InNbO<sub>4</sub> (P2/c) by optB86b-vdW => cell volume V 146.5 Å³, number of formula units Z 2
Ga<sub>3</sub>Al<sub>6</sub>Sb<sub>5</sub>As<sub>4</sub> (Imm2) by r²SCAN+rVV10 => unit cell volume (Z = 2) 933.5 Å³